formula, space group, system, experimental value, theory, remark, theoretical VBM–CBM gap [eV]
ClOTi, Pmmn, -, band gap 1.8 eV, hybrid DFT (HSE06), -, 2.33
I2Br, C2, +0.5% uniaxial strain along [100], -, HSE06+D3, doubtful: it relaxed to a cell whose proportions differ from the given one's by over 8%, 2.25
InGaB2P4, C2, C2 order, -, hybrid DFT (HSE06), -, 0.95
CaMnRhAsP, Imm2, -, -, PBEsol+DMFT, -, 0.00
Sn3Ge2, R3m, -, -, hybrid DFT (HSE06), -, 0.00
bcc Fe(110) slab, Im-3m, d_slab = 5.9 Å, "bulk Fe (Im-3m): band gap 0 eV (a metal, no gap)", DFT-PBEsol, -, 0.00
Sc6Zn2CO, Fm-3m, -, -, HSEsol, -, 0.00
Li2MgO4Ti, I-4m2, -, -, DFT (r2SCAN), -, 2.31
Co2HfZnZr, Imm2, +2.25% [010] uniaxial strain, -, HSE12s, -, 0.00
Cu3S8Ta2Tl3, C2, -, -, HSEsol, -, 2.72
Ge2Os, C2/m, -, -, PBE0, -, 0.86
InPd6Ta, P4/mmm, -, -, DFT (r2SCAN), -, 0.00
Hg2SSeTe6Zn6, Cm, -, -, hybrid DFT (HSE06), -, 1.02
In5Mg2, P4/mbm, -, -, DFT (r2SCAN), -, 0.00
CdCu2GeTe4, I-42m, +1% [001] uniaxial strain, -, WC, -, 0.00
B0.967Cr0.033As, F-43m, randomly mixed alloy, -, hybrid DFT (HSE06), -, 0.89